Crystal, Space group, Theory, Result
monoclinic FeLiMnO₄, "Cm, monoclinic", r2SCAN+U, net moment 0.00 μB/formula unit
UAuSb2, P4/nmm, r2SCAN, total spin moment 2.65 μB/formula unit